According to DFT (PBEsol), CsCl-type YTl (Pm3̄m) has an average linear CTE at 300 K of 15.98 ppm/°C, a Grüneisen parameter at 300 K of 1.915, a C_p(300 K) of 51.28 J/(mol K) and an entropy at 298.15 K of 98.52 J/(mol K).
According to PET-OMAD-S (machine-learned potential), B1 sodium chloride (NaCl) (P = 6 GPa) has an average linear CTE at 300 K of 18.62 ppm/°C, a Grüneisen parameter at 300 K of 1.426, a C_p(300 K) of 47.54 J/(mol K) and an entropy at 298.15 K of 60.80 J/(mol K). Experiment gives NaCl (Fm-3m) at ambient pressure a Grüneisen parameter of 1.63 (298 K, from measured expansion, compressibility, heat capacity), a heat capacity of 11.88 cal/(mol K) (298 K) and a standard entropy of 17.2 cal/(mol K) (298 K, heat capacity integration). Experiment gives NaCl (halite, Fm-3m) at ambient pressure a linear thermal expansion coefficient of 40 10⁻⁶/K (273 to 373 K).
At the DFT (PBEsol) level, K₃IO (Pm3̄m) shows a frequency of the lowest Γ-point optical mode (negative values denote imaginary frequencies) of 67.59 cm⁻¹, an average linear CTE at 300 K of 30.66 ppm/°C, a Grüneisen parameter at 300 K of 1.429, a C_p(300 K) of 124.75 J/(mol K) and an entropy at 298.15 K of 215.70 J/(mol K).
According to DFT (PBEsol), hexagonal titanium diboride (TiB2) has an average linear CTE at 300 K of 4.626 ppm/°C, a Grüneisen parameter at 300 K of 1.274, a C_p(300 K) of 43.65 J/(mol K) and an entropy at 298.15 K of 26.913 J/(mol K). In experiments on it, the linear thermal expansion coefficient is 8.1 10⁻⁶/K (commercial ceramic), the heat capacity is 10.58 cal/(mol K) (298 K) and the standard entropy is 28.5 J/(mol K) (hexagonal, 298 K).